Simulation summary

Formula; Symmetry; Method; Result
TiPd2Zn3; P4mm; r2SCAN; "mean Bader charge (Ti) 1.37 e; mean Bader charge (Pd) -0.84 e; mean Bader charge (Zn) 0.11 e"
NiYb; Pnma; r2SCAN; "mean Bader charge (Yb) 1.23 e; mean Bader charge (Ni) -1.23 e"
defect chalcopyrite CdGa2Te4; I-4; r2SCAN+rVV10; "mean Bader charge (Cd) 0.57 e; mean Bader charge (Ga) 0.69 e; mean Bader charge (Te) -0.49 e"
Ga2Pd2MgSc; P-3m1; r2SCAN; "mean Bader charge (Sc) 1.58 e; mean Bader charge (Mg) 1.60 e; mean Bader charge (Pd) -1.36 e; mean Bader charge (Ga) -0.22 e"
GdLuS3; Cmcm; r2SCAN; "mean Bader charge (Gd) 1.95 e; mean Bader charge (Lu) 1.98 e; mean Bader charge (S) -1.31 e"
Cu4TeSeS2; I-4; r2SCAN; "mean Bader charge (Cu) 0.50 e; mean Bader charge (Te) -0.05 e; mean Bader charge (Se) -0.53 e; mean Bader charge (S) -0.72 e"
CuK2H3; Cmce; r2SCAN; "mean Bader charge (K) 0.77 e; mean Bader charge (Cu) 0.15 e; mean Bader charge (H) -0.56 e"
SnAgSr2; Fm-3m; r2SCAN; "mean Bader charge (Sr) 1.33 e; mean Bader charge (Ag) -0.90 e; mean Bader charge (Sn) -1.75 e"
RhNi3CaC; P6/mmm; r2SCAN; "mean Bader charge (Ca) 1.34 e; mean Bader charge (Ni) 0.07 e; mean Bader charge (Rh) -0.58 e; mean Bader charge (C) -0.96 e"
PuBeKSe3; P21/m; r2SCAN+rVV10; "mean Bader charge (K) 0.82 e; mean Bader charge (Be) 1.63 e; mean Bader charge (Pu) 1.72 e; mean Bader charge (Se) -1.39 e"
Ga3InAg4Ba2; P-4m2; r2SCAN; "mean Bader charge (Ba) 1.28 e; mean Bader charge (Ag) -0.59 e; mean Bader charge (In) 0.04 e; mean Bader charge (Ga) -0.08 e"
Ce2ZrSe5; Pnma; r2SCAN; "mean Bader charge (Ce) 1.81 e; mean Bader charge (Zr) 2.03 e; mean Bader charge (Se) -1.13 e"